DFT results

SrY2F8 (C2/m), (100) surface by r2SCAN → surface energy γ 0.6 J/m2
Ca6HfO8 (Fm-3m) by r2SCAN → upper limit of the phonon spectrum 621 1/cm, average phonon wavenumber 309 1/cm, equivalent Debye temperature for the first phonon frequency moment 593 K, maximum phonon gap width Δω_max 29 1/cm, zero-point vibrational energy 57.5 meV atom⁻¹, specific isochoric heat capacity cv at T = 298 K 0.561 J g⁻¹ K⁻¹
TaNbCo10 (C2/m) by rVV10 → total magnetic moment per atom 0.8 μ_B/atom
LaRhS3 (Pnma) by r2SCAN → linear pressure coefficient of Eg -5.4 meV/GPa, calculated dE_g/d ln V 0.53 eV, calculated derivative of the smallest direct gap with respect to ln V 0.51 eV, bulk modulus −V(∂P/∂V) 98.4 GPa
Nd2Cu(SO4)2(TeO3)2 (P-1), at 600 K by r2SCAN → upper cut-off frequency enclosing 50% of the integrated spectral thermal conductivity κ(ω) 43 1/cm
Ba16Ag8Sc7GaO32 (I4/mmm) by r2SCAN → total magnetic moment per atom 0.0 μ_B/atom
hexagonal BaH2, electrons as charge carriers by HSE06 + SOC → thermopower at 600 K for a doping level of 1e+18 cm⁻³ -594 μV/K, thermopower at 600 K for a doping level of 1e+19 cm⁻³ -396 μV/K, thermopower at 600 K for a doping level of 1e+20 cm⁻³ -207 μV/K, thermopower at 600 K for a doping level of 1e+21 cm⁻³ -67 μV/K
FeGa2Si (P6_3/mmc), -2.4% biaxial strain in the (0001) plane by HSE06 → min. optical phonon freq. at Γ (imag. as negative) 111.3 1/cm